At the PBEsol level, SrCa₂Ga₄ in Immm, orthorhombic shows a volume of 25.4 Å³/atom.